| formula | symmetry | system | theory | result |
|---|---|---|---|---|
| Pt2PdSe6 | P-31m | - | PBEsol+DMFT | Sommerfeld constant 4.995 mJ/(mol K²) |
| YPd9Bi2 | P4/mmm | - | DFT-r2SCAN | hull distance 11 meV/atom; cohesive energy of the solid 4.24 eV/atom; DOS at E_F 0.38 per eV per atom; band-structure Sommerfeld coefficient γ_band 10.7 mJ/(mol K²); crystal density 11.79 g cm⁻³; energy of formation including the spin-orbit interaction -0.408 eV/atom |
| VCo3S4 | P-43m | - | PBEsol+DMFT | Sommerfeld constant 14.336 mJ/(mol K²) |
| Ni6Sn4InBi | Amm2 | - | PBEsol+DMFT | Sommerfeld constant 17.17 mJ/(mol K²) |
| CaLa2Pt | R3m | - | DFT-r2SCAN | hull distance 86 meV/atom; cohesive energy of the solid 4.52 eV/atom; DOS at E_F 0.69 per eV per atom; band-structure Sommerfeld coefficient γ_band 6.56 mJ/(mol K²); crystal density 5.61 g cm⁻³; energy of formation including the spin-orbit interaction -0.596 eV/atom |
| K4LiPu3O8 | C2/m | - | r²SCAN+U | hull distance 48 meV/atom; DOS at E_F 0.21 per eV per atom; band-structure Sommerfeld coefficient γ_band 8.0 mJ/(mol K²); crystal density 6.47 g cm⁻³; Fermi-level DOS including spin-orbit effects 0.22 per eV per atom |
| Ag2Al5 | C2/m | - | DFT-r2SCAN | hull distance 22 meV/atom; cohesive energy of the solid 3.39 eV/atom; DOS at E_F 0.29 per eV per atom; band-structure Sommerfeld coefficient γ_band 4.83 mJ/(mol K²); crystal density 5.11 g cm⁻³ |
| SrAu2In | P63/mmc | - | DFT-r2SCAN | hull distance 57 meV/atom; cohesive energy of the solid 3.40 eV/atom; DOS at E_F 0.41 per eV per atom; band-structure Sommerfeld coefficient γ_band 3.88 mJ/(mol K²); crystal density 9.99 g cm⁻³; energy of formation including the spin-orbit interaction -0.642 eV/atom |
| Ca2Pd5Zn5 | Pmmm | - | DFT-r2SCAN | hull distance 5 meV/atom; cohesive energy of the solid 3.29 eV/atom; DOS at E_F 0.30 per eV per atom; band-structure Sommerfeld coefficient γ_band 8.5 mJ/(mol K²); crystal density 7.50 g cm⁻³ |
| Nb2VS6 | C2/m | - | r²SCAN+rVV10 | hull distance 52 meV/atom; cohesive energy of the solid 5.25 eV/atom; DOS at E_F 0.37 per eV per atom; band-structure Sommerfeld coefficient γ_band 7.92 mJ/(mol K²); crystal density 3.98 g cm⁻³ |
| ScRu5Ga6 | Immm | - | DFT-r2SCAN | hull distance 48 meV/atom; cohesive energy of the solid 4.79 eV/atom; DOS at E_F 0.43 per eV per atom; band-structure Sommerfeld coefficient γ_band 12.1 mJ/(mol K²); crystal density 9.48 g cm⁻³ |
| ordered AgTe0.5Se0.5 | Cm | - | r²SCAN+rVV10 | hull distance 104 meV/atom; cohesive energy of the solid 2.88 eV/atom; DOS at E_F 0.20 per eV per atom; band-structure Sommerfeld coefficient γ_band 0.92 mJ/(mol K²); crystal density 6.63 g cm⁻³; energy of formation including the spin-orbit interaction 0.014 eV/atom |
| Ba5Ag3 | P4/ncc | - | DFT-r2SCAN | hull distance 16 meV/atom; cohesive energy of the solid 2.53 eV/atom; DOS at E_F 0.70 per eV per atom; band-structure Sommerfeld coefficient γ_band 13.12 mJ/(mol K²); crystal density 5.07 g cm⁻³ |
| GdSeS | P21/c | - | DFT-r2SCAN | hull distance 20 meV/atom; cohesive energy of the solid 5.07 eV/atom; DOS at E_F 0.05 per eV per atom; band-structure Sommerfeld coefficient γ_band 0.33 mJ/(mol K²); crystal density 6.71 g cm⁻³ |
| SrIr4Ge2 | P42/mnm | element: Ge | PBEsol, harmonic, at constant volume | constant-volume heat capacity at 298 K (PBEsol, harmonic approximation) 165.9 J/(mol K) |
| Ru2O5 | C2/c | - | a learned potential, harmonic, at constant volume, without any electrons' part, on a structure that the potential relaxed and DFT didn't | constant-volume heat capacity C_V at 298 K (MLIP, harmonic approximation) 126.0 J/(mol K) |
| La3SiTe2 | Fddd | - | r²SCAN+rVV10 | hull distance 0.0 meV/atom; cohesive energy of the solid 5.33 eV/atom; DOS at E_F 0.38 per eV per atom; band-structure Sommerfeld coefficient γ_band 5.34 mJ/(mol K²); crystal density 5.91 g cm⁻³; energy of formation including the spin-orbit interaction -1.573 eV/atom |
| SnSiCo6Ge4 | P6/mmm | - | PBEsol+DMFT | Sommerfeld constant 10.68 mJ/(mol K²) |
| TiTe | P4/nmm | - | r²SCAN+rVV10 | hull distance 44 meV/atom; cohesive energy of the solid 4.50 eV/atom; DOS at E_F 0.47 per eV per atom; band-structure Sommerfeld coefficient γ_band 2.20 mJ/(mol K²); crystal density 6.44 g cm⁻³; energy of formation including the spin-orbit interaction -0.780 eV/atom |
| Ru2CoPt4Cu | P4/mmm | under biaxial strain of -0.5% in the (001) plane | PBEsol+DMFT | Sommerfeld constant 81.20 mJ/(mol K²) |
| CaAg6F12 | P1 | - | DFT-r2SCAN | isochoric molar heat capacity at 50 K 154 J/(mol K); isochoric molar heat capacity at 100 K 276 J/(mol K); isochoric molar heat capacity at 200 K 390 J/(mol K); isochoric molar heat capacity at 298 K 431 J/(mol K); isochoric molar heat capacity at 600 K 462 J/(mol K); isochoric molar heat capacity at 1000 K 469 J/(mol K) |
| Ca2TiNbO6 | P21/c | - | a learned potential, harmonic, at constant volume, without any electrons' part, on a structure that the potential relaxed and DFT didn't | constant-volume heat capacity C_V at 298 K (MLIP, harmonic approximation) 195 J/(mol K) |
| CoNi | C2/m | - | PBEsol+DMFT | Sommerfeld constant 40.60 mJ/(mol K²) |
| MgFeScO4 | Imma | - | r²SCAN+U | isochoric molar heat capacity at 50 K 8.4 J/(mol K); isochoric molar heat capacity at 100 K 39.2 J/(mol K); isochoric molar heat capacity at 200 K 99.4 J/(mol K); isochoric molar heat capacity at 298 K 130.9 J/(mol K); isochoric molar heat capacity at 600 K 161.7 J/(mol K); isochoric molar heat capacity at 1000 K 169.4 J/(mol K) |